| formula | symmetry | theory | unit cell volume [Å³] | number of formula units Z |
|---|---|---|---|---|
| Mn2V | P63/mmc, hexagonal | DFT-PBEsol | 136.7 | 4 |